compound  symmetry  theory  result
Rb₂TeCl₄I₂  I4/m  DFT-LDA  unit-cell volume 548.6 Å³; number of formula units Z 2
La₃ScO₆  R3̄  PET-OMAD-S (machine-learned potential)  unit cell volume (hexagonal axes) 971.3 Å³; number of atoms in the cell 60; volume per atom 16.19 Å³
EuYScZrO₆  P2₁  r2SCAN meta-GGA  unit cell volume (Z = 2) 258.8 Å³
sulvanite-type Cu3TaS4  P-43m  r2SCAN meta-GGA  volume of the unit cell 165.2 Å³; number of atoms in the cell 8; volume per atom 20.65 Å³
LuY(BO3)2  P21  DFT (PBE)  unit cell volume (20 atoms) 236.0 Å³; volume per atom 11.80 Å³
BeRu₁₅C₆₄O₆₄  C2/m  r²SCAN+rVV10  unit cell volume (Z = 2) 4314 Å³
YSc₄N₅  Immm  DFT (PBE)  unit cell volume (20 atoms) 243.1 Å³
Co₄PtNi₃  R3m  MACE-MPA-0 (machine-learned potential)  cell volume (hexagonal axes, 24 atoms) 283.9 Å³; volume per atom 11.83 Å³
Hf6Ni8Be15  Fm-3m  DFT (PBEsol)  unit cell volume (116 atoms) 1283 Å³
La8RuPd2  C2/m  r2SCAN meta-GGA  unit-cell volume 717.0 Å³; number of formula units Z 2
Cu2ZrSeI4  I4  r²SCAN+rVV10  cell volume (16 atoms) 476.5 Å³
BaTiAsPS8  P3  DFT (PBEsol)  unit cell volume (Z = 1) 259.4 Å³
Sn₂S₂SeTe  Pm  rev-vdW-DF2  volume of the conventional unit cell (6 atoms) 157.4 Å³
Ga₄TeSeS₂  Fmm2  DFT (PBEsol)  cell volume V 722.8 Å³; number of formula units Z 4
LiNbTe₂  P6₃/mmc  HSE06 hybrid DFT  cell volume V 179.1 Å³; number of formula units Z 2
Ag₂PdF₄  I4/mmm  r2SCAN meta-GGA  volume of the conventional unit cell 209.9 Å³; number of atoms in the cell 14; volume per atom 14.99 Å³